Computed values

Task: estimate the r²SCAN+rVV10 result for rhombohedral Pb2HgSnSe4 (R-3m).
Answer: unit cell volume (hexagonal axes) 645.0 Å³ and number of formula units Z 3

Task: estimate the optB86b-vdW result for L12 Pt3In (Pm-3m).
Answer: volume of the unit cell (4 atoms) 65.19 Å³

Q: What does HSE06 give for trigonal LaSnSbSe6 (P312)?
A: The cell volume V (Z = 1) is 262.9 Å³ and the volume per atom is 29.21 Å³.

Q: What does PET-OMat-S (machine-learned potential) give for hexagonal NaZnAs (P63mc)?
A: The cell volume V (Z = 2) is 118.0 Å³.